Calculations on YCo3Si2 [P6/mmm] with DFT (r2SCAN) yield a ħω_p of 4.23 eV, an rms band velocity at the Fermi level of 5.08 ×10⁵ m/s, an interconnect figure of merit ρλ of 14.9 ×10⁻¹⁶ Ω m², an ωp,min of 2.61 eV, a maximum plasma energy ħω_p of 6.34 eV and a ρλ product along the best axis of 7.24 ×10⁻¹⁶ Ω m². Calculations on MnCoNiIn [F-43m] with DFT (r2SCAN) yield a ħω_p of 5.91 eV, an rms band velocity at the Fermi level of 7.61 ×10⁵ m/s, an interconnect figure of merit ρλ of 11.8 ×10⁻¹⁶ Ω m² and a charge-current spin polarization Pj of 86 %.